| compound | symmetry | theory | remark | result |
|---|---|---|---|---|
| Eu2Ni4GeSi3 | P4mm | DFT-r2SCAN | - | unit-cell volume 158.7 Å³; number of atoms in the cell 10; volume per atom 15.87 Å³ |
| Ga4SbAs3 | Cm | DFT-PBEsol | - | volume of the unit cell 385.2 Å³; number of formula units Z 2; volume per atom 24.07 Å³ |
| Hf2CaBaO6 | Imm2, orthorhombic | MS0 | - | unit-cell volume (20 atoms) 272.9 Å³ |
| vanadium ditelluride | P-3m1, trigonal | r²SCAN+rVV10 | - | unit cell volume (Z = 1) 77.31 Å³; volume per atom 25.77 Å³ |
| TaBaF7 | P21/c, monoclinic | DFT-r2SCAN | - | cell volume V (Z = 4) 604.4 Å³; volume per atom 16.79 Å³ |
| Cd2Pb2S3Se | R3m, rhombohedral | MACE-MPA-0 (machine-learned potential) | - | volume of the conventional unit cell (hexagonal axes, 24 atoms) 585.8 Å³; volume per atom 24.41 Å³ |
| Bi2Gd4O | Pmmn, orthorhombic | r²SCAN+rVV10 | - | volume of the conventional unit cell 360.2 Å³; number of formula units Z 2 |
| CuHg2GaS4 | I-42m | DFT-r2SCAN | - | conventional cell volume 352.8 Å³; number of atoms in the cell 16 |
| CoCrP | Pnma, orthorhombic | DFT-PBEsol | - | volume of the conventional unit cell (Z = 4) 128.5 Å³; volume per atom 10.71 Å³ |
| HgNa2F4 | Pnma, orthorhombic | DFT-r2SCAN | - | conventional cell volume (Z = 4) 374.1 Å³ |
| Si3GeO8 | R-3, rhombohedral | DFT-PBEsol | - | volume of the unit cell (hexagonal axes) 276.3 Å³; number of formula units Z 3 |
| K5AgTe3 | P-62m | DFT-PBEsol | - | volume of the conventional unit cell (Z = 1) 383.1 Å³ |
| Hf2Si2Ge3C | Fmm2, orthorhombic | DFT-PBE | - | cell volume (Z = 4) 606.1 Å³ |
| rutile hafnium oxide | - | revPBE | - | unit cell volume (Z = 2) 78.31 Å³ |
| NbLi2F6 | P-31m, trigonal | DFT-HSE06 | - | cell volume 98.33 Å³; number of formula units Z 1; volume per atom 10.93 Å³ |
| BeZnTe2 | I-42d, tetragonal | DFT-r2SCAN | - | unit cell volume 407.4 Å³; number of atoms in the cell 16 |
| MnPt | P4/mmm, tetragonal | DFT (LDA) | doubtful: the run may have ended in a false, metastable or unconverged electronic or spin state | volume of the unit cell (Z = 1) 26.69 Å³ |
| P3H5F10 | P1 | r²SCAN+D4 | - | cell volume 224.5 Å³; number of atoms in the cell 18 |
| Nb2W8Mo | C2/m | DFT-r2SCAN | - | unit cell volume 356.2 Å³; number of formula units Z 2; volume per atom 16.19 Å³ |
| PbAl2HfO6 | P-3m1 | DFT-PBE | - | cell volume V 124.9 Å³; number of atoms in the cell 10 |
| barium titanate | P63/mmc, hexagonal | SevenNet-0 (machine-learned potential) | - | volume of the unit cell 154.1 Å³; number of atoms in the cell 10; volume per atom 15.41 Å³ |
| TiYSb | P4/nmm, tetragonal | PET-MAD-S 1.6 (machine-learned potential) | - | conventional cell volume 141.1 Å³; number of atoms in the cell 6 |
| CoMn3Cs4F12 | R-3m, rhombohedral | PBE+U | - | volume of the conventional unit cell (hexagonal axes) 1068 Å³; number of atoms in the cell 60; volume per atom 17.80 Å³ |
| chalcopyrite CuBSe2 | - | r²SCAN+rVV10 | - | unit cell volume 267.7 Å³; number of atoms in the cell 16 |